DFT results

ScWN3 (Pm, #6) was studied in PET-MAD-S 1.6 (machine-learned potential), where its lowest optical phonon frequency at Γ (imaginary shown as negative) equals 161.1 1/cm, its κ_l,avg (300 K) equals 15.11 W/mK and its directionally averaged lattice thermal conductivity at 300 K without isotope scattering equals 15.16 W/mK.

Within r²SCAN, La6CuAg (I4/mmm, #139) is found to have a η_Q(Cu) of 0.00 and a η_Q(Ag) of 0.00.